Calculations on the (201) face of ThTb3N4 (Cmmm) (sites: 1) with RPA, on RPBE's structures yield a hydrogen adsorption energy in the random phase approximation of -0.21 eV.